We ran PET-OMAD-S (machine-learned potential) on MgO2 [Pa-3] and found that its lowest zone-centre optic mode frequency (negative when imaginary) is 217.6 cm⁻¹, its orientation-averaged linear thermal expansion coefficient αL(300 K) is 8.711 10⁻⁶/K, its Grüneisen constant γ at room temperature is 1.089, its Cp at room temperature is 54.72 J/(mol K) and its entropy at 298.15 K is 43.35 J/(mol K).

We ran r2SCAN on PtPd2LaGe [I4mm] and found that its E_hull is 0.0 meV atom⁻¹, its E_coh is 5.26 eV atom⁻¹, its DOS at EF is 0.50 per eV per atom, its unenhanced Sommerfeld coefficient γ is 5.85 mJ/(mol K²), its theoretical density is 10.66 g/cm³ and its formation energy per atom including spin-orbit coupling is -0.905 eV atom⁻¹.

As measured, LaNi5 (Haucke compound, P6/mmm) has a band gap of 0 eV (a metal, no gap). As measured, LaNi5 (P6/mmm) has a Sommerfeld coefficient of 36.48 mJ/(mol K²) (from data at 1-5 K, heat capacity). When CaCu5-type LaNi5 [P6/mmm] (double counting: fixed, kelvin: 600) is calculated with PBEsol+DMFT at 600 K with a fixed double counting, paramagnetic, the PM-state E_gap (DMFT) is 0.0 eV, the DMFT mass renormalization is 1.70, the linear specific-heat coefficient γ (DMFT, per f.u.) is 38.3 mJ/(mol K²), the largest long-time local moment (z component, paramagnetic DMFT) is 0.20 μB and the maximum root-mean-square z component of the instantaneous local moment in DMFT is 1.03 μB.

We ran r2SCAN on CuTi11P8 [Pbam] and found that its E_hull is 11 meV atom⁻¹, its E_coh is 5.33 eV atom⁻¹, its DOS at EF is 0.62 per eV per atom, its unenhanced Sommerfeld coefficient γ is 29.4 mJ/(mol K²) and its theoretical density is 4.68 g/cm³.

We ran r2SCAN on Al3AgSr [Cmcm] and found that its E_hull is 0.0 meV atom⁻¹, its E_coh is 3.39 eV atom⁻¹, its DOS at EF is 0.34 per eV per atom, its unenhanced Sommerfeld coefficient γ is 4.00 mJ/(mol K²) and its theoretical density is 4.22 g/cm³.

When Ni7Co [I4/mmm] is calculated with PBEsol+DMFT, the Sommerfeld coefficient is 184.64 mJ/(mol K²).

When Pd9YCa2 [P4/mmm] is calculated with r2SCAN, the E_hull is 34 meV atom⁻¹, the E_coh is 4.41 eV atom⁻¹, the DOS at EF is 0.64 per eV per atom, the unenhanced Sommerfeld coefficient γ is 18.1 mJ/(mol K²) and the theoretical density is 9.10 g/cm³.

We ran PBEsol+DMFT on the (100) surface of Pd5Ni2 [I4/mmm] (4.0 Å film) (remark: doubtful: the result may have an error that comes from the set-up or the analysis) and found that its Sommerfeld coefficient is 59.255 mJ/(mol K²).

We ran r2SCAN on RhSbP [P21/c] and found that its constant-volume heat capacity (Cv, 50 K) is 12.9 J/(mol K), its constant-volume heat capacity (Cv, 100 K) is 36.6 J/(mol K), its constant-volume heat capacity (Cv, 200 K) is 59.4 J/(mol K), its constant-volume heat capacity (Cv, 298 K) is 66.9 J/(mol K), its constant-volume heat capacity (Cv, 600 K) is 72.6 J/(mol K) and its constant-volume heat capacity (Cv, 1000 K) is 74.1 J/(mol K).

We ran PBEsol+DMFT on Y2Pt3PdSi2 [P3m1] and found that its Sommerfeld coefficient is 8.592 mJ/(mol K²).

When La2Ni3Ru [R-3m] is calculated with r2SCAN, the E_hull is 11 meV atom⁻¹, the E_coh is 4.94 eV atom⁻¹, the DOS at EF is 0.63 per eV per atom, the unenhanced Sommerfeld coefficient γ is 8.94 mJ/(mol K²) and the theoretical density is 9.16 g/cm³.

We ran r2SCAN on Ir9Y2Sr [R-3m] and found that its E_hull is 23 meV atom⁻¹, its E_coh is 6.69 eV atom⁻¹, its DOS at EF is 0.92 per eV per atom, its unenhanced Sommerfeld coefficient γ is 26.0 mJ/(mol K²), its theoretical density is 15.51 g/cm³ and its formation energy per atom including spin-orbit coupling is -0.522 eV atom⁻¹.

We ran r2SCAN on Al6AuY2Si4 [R-3m] and found that its E_hull is 0.0 meV atom⁻¹, its E_coh is 4.43 eV atom⁻¹, its DOS at EF is 0.22 per eV per atom, its unenhanced Sommerfeld coefficient γ is 6.6 mJ/(mol K²), its theoretical density is 4.22 g/cm³ and its formation energy per atom including spin-orbit coupling is -0.450 eV atom⁻¹.

When Cu2TlO2 [Imma] is calculated with r2SCAN, the phonon entropy Sph(50 K) is 29.0 J/(mol K), the phonon entropy Sph(100 K) is 64.5 J/(mol K), the phonon entropy Sph(200 K) is 118.0 J/(mol K), the phonon entropy Sph(298 K) is 157.5 J/(mol K), the phonon entropy Sph(600 K) is 236.5 J/(mol K) and the phonon entropy Sph(1000 K) is 298.5 J/(mol K).

When Ga2Sc13 [P-1] is calculated with r2SCAN, the E_hull is 104 meV atom⁻¹, the E_coh is 3.98 eV atom⁻¹, the DOS at EF is 0.98 per eV per atom, the unenhanced Sommerfeld coefficient γ is 34.8 mJ/(mol K²) and the theoretical density is 3.43 g/cm³.

We ran r2SCAN on NaTa3O8 [Ibam] and found that its phonon entropy Sph(50 K) is 16 J/(mol K), its phonon entropy Sph(100 K) is 60 J/(mol K), its phonon entropy Sph(200 K) is 154 J/(mol K), its phonon entropy Sph(298 K) is 235 J/(mol K), its phonon entropy Sph(600 K) is 412 J/(mol K) and its phonon entropy Sph(1000 K) is 556 J/(mol K).